First-principles data

With PBE+D3(BJ), we obtain for an isolated sheet of alpha-tin(II) oxide (P4/nmm) (2L) a cleaving energy of 0.6 J/m².